Task: estimate the r2SCAN meta-GGA result for NH₄BAsO₄F (space group Cc, #9).
Answer: refractive index n for polarisation along θ = 13° from z, φ = 0° from x 1.569, refractive index n for polarisation along θ = 77° from z, φ = 180° from x 1.592 and refractive index for light polarized along the b axis 1.605

Task: estimate the r2SCAN meta-GGA result for the magnesium mercury selenide Mg₂HgSe₃ (space group Cc, #9).
Answer: refractive index for light polarized along the b axis 2.351, refractive index n for polarisation along θ = 87° from z, φ = 180° from x 2.359 and refractive index n for polarisation along θ = 3° from z, φ = 0° from x 2.391

Task: estimate the r2SCAN meta-GGA result for BaSc₂O(BO₃)₂ (space group R32, #155).
Answer: ordinary refractive index 1.626 and refractive index for light polarized along the c axis 1.619